DFT results

With r2SCAN meta-GGA, we obtain for Zr₂Ti₅Ni₂Zn (space group P4/mbm) an avg. Bader vol. (Zr) of 19.1 Å3, an avg. Bader vol. (Ti) of 13.4 Å3, an avg. Bader vol. (Ni) of 20.7 Å3 and an avg. Bader vol. (Zn) of 22.2 Å3.
Calculations on FeRh2Ir (space group Cm) with r2SCAN meta-GGA yield an avg. Bader vol. (Fe) of 10.0 Å3, an avg. Bader vol. (Rh) of 14.2 Å3 and an avg. Bader vol. (Ir) of 15.8 Å3.
Calculations on Cu₂Au₅ (space group C2/c) with r2SCAN meta-GGA yield an avg. Bader vol. (Cu) of 11.3 Å3 and an avg. Bader vol. (Au) of 17.9 Å3.
With r2SCAN meta-GGA, we obtain for YSc3(BO3)4 (space group R32) an avg. Bader vol. (Y) of 13.4 Å3, an avg. Bader vol. (Sc) of 8.4 Å3, an avg. Bader vol. (B) of 1.5 Å3 and an avg. Bader vol. (O) of 14.3 Å3.
Calculations on La₂Pd₉In (space group Cmmm) with r2SCAN meta-GGA yield an avg. Bader vol. (La) of 21.3 Å3, an avg. Bader vol. (Pd) of 18.5 Å3 and an avg. Bader vol. (In) of 17.8 Å3.
Calculations on Ca₁₀V₃O₁₂(PO₄)₃F₂ (space group P-6) with r2SCAN meta-GGA yield an avg. Bader vol. (Ca) of 11.9 Å3, an avg. Bader vol. (V) of 7.3 Å3, an avg. Bader vol. (P) of 2.8 Å3, an avg. Bader vol. (O) of 15.1 Å3 and an avg. Bader vol. (F) of 17.8 Å3.
Calculations on titanium(III) orthophosphate (space group C2/c) with r2SCAN+U yield an avg. Bader vol. (Ti) of 8.6 Å3, an avg. Bader vol. (P) of 2.8 Å3 and an avg. Bader vol. (O) of 15.4 Å3.
With r2SCAN meta-GGA, we obtain for β-NiZn (space group Pm-3m) an avg. Bader vol. (Ni) of 12.0 Å3 and an avg. Bader vol. (Zn) of 11.1 Å3.
With r2SCAN meta-GGA, we obtain for Cu₄In (space group Imma) an avg. Bader vol. (Cu) of 12.7 Å3 and an avg. Bader vol. (In) of 16.4 Å3.
With r2SCAN+U, we obtain for FeRu₂O₆ (space group P4₂/mnm) an avg. Bader vol. (Fe) of 7.6 Å3, an avg. Bader vol. (Ru) of 10.2 Å3 and an avg. Bader vol. (O) of 11.1 Å3.
Calculations on C7H9Cl3GaN (space group P-1) with r2SCAN+rVV10 yield an avg. Bader vol. (N) of 12.9 Å3, an avg. Bader vol. (H) of 6.5 Å3, an avg. Bader vol. (Ga) of 10.6 Å3, an avg. Bader vol. (C) of 10.0 Å3 and an avg. Bader vol. (Cl) of 34.6 Å3.
Calculations on LaPt2ZnGa2 (space group P-3m1) with r2SCAN meta-GGA yield an avg. Bader vol. (La) of 21.8 Å3, an avg. Bader vol. (Pt) of 25.0 Å3, an avg. Bader vol. (Zn) of 12.7 Å3 and an avg. Bader vol. (Ga) of 14.8 Å3.
With r2SCAN meta-GGA, we obtain for Ca₅MnPb₃ (space group P6₃/mcm) an avg. Bader vol. (Ca) of 16.0 Å3, an avg. Bader vol. (Mn) of 29.2 Å3 and an avg. Bader vol. (Pb) of 51.8 Å3.
Calculations on V3PN (space group Cmcm) with r2SCAN meta-GGA yield an avg. Bader vol. (V) of 9.4 Å3, an avg. Bader vol. (P) of 16.9 Å3 and an avg. Bader vol. (N) of 9.7 Å3.
With r2SCAN meta-GGA, we obtain for MnCu₁₂Zn₃ (space group P4/mmm) an avg. Bader vol. (Mn) of 11.1 Å3, an avg. Bader vol. (Cu) of 12.2 Å3 and an avg. Bader vol. (Zn) of 11.7 Å3.
With r2SCAN meta-GGA, we obtain for Ni₃Sn₄ (space group C2/m) an avg. Bader vol. (Ni) of 13.7 Å3 and an avg. Bader vol. (Sn) of 20.7 Å3.
Calculations on C₁₂H₁₄N₂O₆S (space group C2/c) with r2SCAN+rVV10 yield an avg. Bader vol. (C) of 8.8 Å3, an avg. Bader vol. (H) of 6.2 Å3, an avg. Bader vol. (O) of 15.8 Å3, an avg. Bader vol. (N) of 11.3 Å3 and an avg. Bader vol. (S) of 4.5 Å3.
Calculations on α-molybdic oxide (space group Pnma) with r2SCAN+rVV10 yield an avg. Bader vol. (Mo) of 9.2 Å3 and an avg. Bader vol. (O) of 13.4 Å3.
With r2SCAN meta-GGA, we obtain for VRu₃Ir (space group P2₁/m) an avg. Bader vol. (V) of 9.4 Å3, an avg. Bader vol. (Ru) of 14.2 Å3 and an avg. Bader vol. (Ir) of 16.0 Å3.
With r2SCAN+rVV10, we obtain for Zr₄SiTe₅ (space group C2/m) an avg. Bader vol. (Zr) of 15.2 Å3, an avg. Bader vol. (Si) of 26.4 Å3 and an avg. Bader vol. (Te) of 36.8 Å3.
With r2SCAN meta-GGA, we obtain for Sc6NbTe2 (space group P-62m) an avg. Bader vol. (Sc) of 14.6 Å3, an avg. Bader vol. (Nb) of 45.2 Å3 and an avg. Bader vol. (Te) of 38.8 Å3.
With r2SCAN+rVV10, we obtain for SrGe₂Br₆ (space group P2₁/c) an avg. Bader vol. (Sr) of 19.7 Å3, an avg. Bader vol. (Ge) of 19.7 Å3 and an avg. Bader vol. (Br) of 39.5 Å3.
Calculations on Sr₂OsH₆ (space group Fm-3m) with r2SCAN meta-GGA yield an avg. Bader vol. (Sr) of 18.3 Å3, an avg. Bader vol. (Os) of 19.2 Å3 and an avg. Bader vol. (H) of 9.1 Å3.
With r2SCAN+rVV10, we obtain for Ag2HgI4 (space group I-4) an avg. Bader vol. (Ag) of 25.3 Å3, an avg. Bader vol. (Hg) of 28.0 Å3 and an avg. Bader vol. (I) of 43.9 Å3.
With r2SCAN meta-GGA, we obtain for Ag₂RuO₄ (space group Pnma) an avg. Bader vol. (Ag) of 16.6 Å3, an avg. Bader vol. (Ru) of 10.6 Å3 and an avg. Bader vol. (O) of 11.7 Å3.
With r2SCAN+rVV10, we obtain for CH2O2·HF (space group Pnma) an avg. Bader vol. (C) of 5.8 Å3, an avg. Bader vol. (H) of 2.4 Å3, an avg. Bader vol. (O) of 15.4 Å3 and an avg. Bader vol. (F) of 18.0 Å3.
With r2SCAN+rVV10, we obtain for ordered BiSb₀.₅As₀.₅ (space group R3m) an avg. Bader vol. (Bi) of 31.8 Å3, an avg. Bader vol. (Sb) of 36.1 Å3 and an avg. Bader vol. (As) of 28.1 Å3.
With r2SCAN meta-GGA, we obtain for Y₂Mg₁₅Zn₂ (space group R-3m) an avg. Bader vol. (Y) of 23.2 Å3, an avg. Bader vol. (Mg) of 12.4 Å3 and an avg. Bader vol. (Zn) of 32.9 Å3.
Calculations on Fr₂AgInCl₆ (space group Fm-3m) with r2SCAN+rVV10 yield an avg. Bader vol. (Fr) of 39.9 Å3, an avg. Bader vol. (Ag) of 18.6 Å3, an avg. Bader vol. (In) of 13.6 Å3 and an avg. Bader vol. (Cl) of 29.3 Å3.
Calculations on BaAg₂Zn₃ (space group P6/mmm) with r2SCAN meta-GGA yield an avg. Bader vol. (Ba) of 26.3 Å3, an avg. Bader vol. (Ag) of 21.4 Å3 and an avg. Bader vol. (Zn) of 19.0 Å3.
Calculations on Hf₄FeGa₃ (space group Pmm2) with r2SCAN meta-GGA yield an avg. Bader vol. (Hf) of 15.9 Å3, an avg. Bader vol. (Fe) of 19.1 Å3 and an avg. Bader vol. (Ga) of 20.5 Å3.
With r2SCAN meta-GGA, we obtain for Y2CoSe (space group Cmcm) an avg. Bader vol. (Y) of 17.4 Å3, an avg. Bader vol. (Co) of 25.5 Å3 and an avg. Bader vol. (Se) of 31.0 Å3.